{"compound": "amorphous Si77K23 oxide", "method": "r2SCAN+rVV10", "remark": "a learned potential made the glass; this method failed its lab check; its conductivities tend to be low", "Allen-Feldman thermal conductivity at 300 K [W/(m K)]": 0.712, "thermal diffusivity (300 K) [mm²/s]": 0.434}
{"compound": "Ge22As27Te51 glass (at.%)", "method": "r2SCAN+rVV10", "remark": "a learned potential made the glass; this method failed its lab check; its conductivities tend to be low", "Allen-Feldman thermal conductivity at 300 K [W/(m K)]": 0.139, "thermal diffusivity (300 K) [mm²/s]": 0.110}
{"compound": "(Y2O3)0.543(Sc2O3)0.181(ZrO2)0.155(HfO2)0.121 glass", "method": "r2SCAN+rVV10", "remark": "a learned potential made the glass; this method failed its lab check; its conductivities tend to be low", "Allen-Feldman thermal conductivity at 300 K [W/(m K)]": 0.946, "thermal diffusivity (300 K) [mm²/s]": 0.395}
{"compound": "amorphous Ti92Hf8 oxide", "method": "r2SCAN+rVV10", "remark": "a learned potential made the glass; this method failed its lab check; its conductivities tend to be low", "Allen-Feldman thermal conductivity at 300 K [W/(m K)]": 1.16, "thermal diffusivity (300 K) [mm²/s]": 0.439}
{"compound": "Si48N47H5 glass (density 2.860 g/cm³)", "method": "r2SCAN+rVV10", "remark": "a learned potential made the glass; this method failed its lab check; its conductivities tend to be low", "Allen-Feldman thermal conductivity at 300 K [W/(m K)]": 1.22, "thermal diffusivity (300 K) [mm²/s]": 0.600}
{"compound": "amorphous Zr41Hf37Ge22 oxide", "method": "r2SCAN+rVV10", "remark": "a learned potential made the glass; this method failed its lab check; its conductivities tend to be low", "Allen-Feldman thermal conductivity at 300 K [W/(m K)]": 0.846, "thermal diffusivity (300 K) [mm²/s]": 0.344}
{"compound": "(Ta2O5)0.399(TiO2)0.601 glass", "method": "r2SCAN+rVV10", "remark": "a learned potential made the glass; this method failed its lab check; its conductivities tend to be low", "Allen-Feldman thermal conductivity at 300 K [W/(m K)]": 0.800, "thermal diffusivity (300 K) [mm²/s]": 0.339}
{"compound": "(HfO2)0.414(La2O3)0.149(SiO2)0.299(TiO2)0.138 glass", "method": "r2SCAN+rVV10", "remark": "a learned potential made the glass; this method failed its lab check; its conductivities tend to be low", "Allen-Feldman thermal conductivity at 300 K [W/(m K)]": 0.675, "thermal diffusivity (300 K) [mm²/s]": 0.301}
{"compound": "amorphous Al oxynitride with 47% N", "method": "r2SCAN+rVV10", "remark": "a learned potential made the glass; this method failed its lab check; its conductivities tend to be low", "Allen-Feldman thermal conductivity at 300 K [W/(m K)]": 1.57, "thermal diffusivity (300 K) [mm²/s]": 0.655}
{"compound": "Si0.82Y0.18O0.97N0.62 glass", "method": "r2SCAN+rVV10", "remark": "a learned potential made the glass; this method failed its lab check; its conductivities tend to be low", "Allen-Feldman thermal conductivity at 300 K [W/(m K)]": 0.904, "thermal diffusivity (300 K) [mm²/s]": 0.457}
{"compound": "Si54N46 glass (density 2.725 g/cm³)", "method": "r2SCAN+rVV10", "remark": "a learned potential made the glass; this method failed its lab check; its conductivities tend to be low", "Allen-Feldman thermal conductivity at 300 K [W/(m K)]": 1.09, "thermal diffusivity (300 K) [mm²/s]": 0.564}
{"compound": "Ge15As27Te15Se43 glass (at.%)", "method": "r2SCAN+rVV10", "remark": "a learned potential made the glass; this method failed its lab check; its conductivities tend to be low", "Allen-Feldman thermal conductivity at 300 K [W/(m K)]": 0.134, "thermal diffusivity (300 K) [mm²/s]": 0.104}
{"compound": "(Al2O3)0.391(HfO2)0.377(SiO2)0.174(La2O3)0.058 glass", "method": "r2SCAN+rVV10", "remark": "a learned potential made the glass; this method failed its lab check; its conductivities tend to be low", "Allen-Feldman thermal conductivity at 300 K [W/(m K)]": 0.886, "thermal diffusivity (300 K) [mm²/s]": 0.377}